DFT results

Crystal & Space group & Theory & Result \\
\hline
Ba$_{2}$BN$_{2}$H & #166 & DFT-PBEsol & ΔH$_{f}$ -0.91 eV/atom \\
MoO(PO$_{4}$) & #85 & r²SCAN+U+rVV10 & bulk modulus B 68 GPa \\
HfMoB$_{4}$ & #71 & DFT (r2SCAN) & volumetric mass density 9.493 g cm⁻³; mean nearest-neighbour distance 1.995 Å; a-axis lattice constant 3.102 Å; b-axis lattice constant 5.329 Å; c lattice constant 6.724 Å; average distance from the Mo site to its 12 nearest neighbors 2.451 Å \\
HfZrTiPd4As4 & Pm & DFT (r2SCAN) & modulus of elasticity in shear 54.1 GPa; E-modulus 143 GPa; Poisson ratio (ν) 0.33; volumetric mass density 8.92 g cm⁻³; bulk modulus 135 GPa; universal elastic anisotropy index 0.24 \\